DFT results

Calculations on C14H12Cl2OS in P1 with r²SCAN+rVV10 yield a volume of 10.8 Å³ per atom. With r²SCAN+rVV10 with HSE06 band edges, we obtain for F(Te) in tetragonal AgMg2GaTe4 in I-42m (remark: further charges may be stable) a transition level above valence band (+1/-1) of 1.18 eV and a transition level below conduction band (+1/-1) of 0.99 eV. With r2SCAN meta-GGA, we obtain for rhombohedral Sr2Au6Al3 in R-3c a field gradient Vzz (Sr) of 2.56 ×10²¹ V/m², a field gradient's asymmetry (Sr) of 0.00, a quadrupole coupling size (Sr) of 18.9 MHz, a highest NQR line (Sr) of 3.14 MHz, a field gradient Vzz (Al) of -1.36 ×10²¹ V/m² and a field gradient's asymmetry (Al) of 0.54. With r2SCAN meta-GGA, we obtain for hexagonal La3NiPt2In3 in P-62m a plasma energy of 3.3 eV, a root mean square Fermi speed of 0.30 ×10⁶ m/s, a states of both spins at Fermi level of 1.09 per eV per atom, an electron phonon coupling lambda of 0.84, a transport electron phonon coupling of 0.86 and a phonon energy below which half of the transport coupling lies of 10 meV. Calculations on a (10-11) thin film of MgSnP (ca. 8 Å thick, in the ordered crystal's own setting) with HSE06 hybrid DFT yield a theoretical band gap of 0.00 eV. With PET-OMAD-S (machine-learned potential), we obtain for cubic Mg4ZnCd3In4 in P-43m a volume of 23.9 Å³ per atom. With r²SCAN+rVV10, we obtain for the orthorhombic SnSO4 (001) surface in Pnma (terminated by 2 O over Sn and S) an outer atoms move out from slab middle (O) of -0.13 Å. Calculations on rhombohedral La2MgPdO6 in R-3 with r2SCAN meta-GGA yield a rms displacement along one axis at 298 K (La) of 0.080 Å, a rms displacement along one axis at 298 K (Mg) of 0.071 Å, a rms displacement along one axis at 298 K (Pd) of 0.056 Å and a rms displacement along one axis at 298 K (O) of 0.100 Å. With r2SCAN meta-GGA, we obtain for the monoclinic SrAl2O4 (001) surface in C2 (terminated by Al over O, from the bulk band edges) a surface ionization energy of 6.87 eV. With r2SCAN meta-GGA, we obtain for tetragonal LaPdBN in P4/nmm a field gradient Vzz (La) of -7.62 ×10²¹ V/m², a field gradient's asymmetry (La) of 0.00, a quadrupole coupling size (La) of 38.0 MHz, a highest NQR line (La) of 8.14 MHz, a field gradient Vzz (B) of -2.13 ×10²¹ V/m² and a field gradient's asymmetry (B) of 0.00. Calculations on MgHf2B6 in P6/mmm (on the lattice of MgNb2B6) with HLE17 yield a density of states within about 0.2 eV of the Fermi level of 0.152 states/eV per atom. Calculations on double perovskite LiLa2MoO6 with r²SCAN+U yield a mean on site force constant (Li) of 45 N/m, a mean on site force constant (La) of 176 N/m, a mean on site force constant (Mo) of 502 N/m and a mean on site force constant (O) of 164 N/m.